Nb5GaSn2 (C2/c, no. 15), (010) facet, 10.6 Å thick film; rev-vdW-DF2 (remark: doubtful: it includes the strain energy of another functional's geometry); surface energy γ 1.98 J m-2
Rb3AuI2 (I4/mmm), (100) surface, 10.2 Å film; r2SCAN+D4; surface energy γ 0.21 J m-2
Mg2NiTa2O8 (C2/c, no. 15), (110) facet, O termination above O; r2SCAN+U; surface energy γ 1.50 J m-2
LaNi3B (Imma, no. 74), (121) facet, without spin polarization; r2SCAN+rVV10; surface energy γ 1.85 J m-2
Zr4GaC2 (Cmcm), (130) surface; PBEsol; surface energy γ 1.90 J m-2
Ti4GeSi3 (P2_1/m, no. 11), (100) facet; r2SCAN; surface energy γ 1.80 J m-2
Ta3C (Immm, no. 71), (103) facet; r2SCAN+rVV10; surface energy γ 2.94 J m-2
antifluorite Na2O, (111) facet; r2SCAN; surface energy γ 0.42 J m-2
Pd2AuSn4 (R-3m, no. 166), (0001) facet, 9.2 Å thick film; r2SCAN; surface energy γ 0.87 J m-2
Ca2Fe2Ge2C (C2/m), (001) surface, ending in CaGe over Fe; r2SCAN; surface energy γ 0.74 J m-2
WMoCrC3 (P3m1, no. 156), (11-20) facet, 8.5 Å thick film; r2SCAN+rVV10; surface energy γ 3.98 J m-2
MoPt2Ag (P4/mmm, no. 123), (110) facet, 7.9 Å thick film; r2SCAN; surface energy γ 2.17 J m-2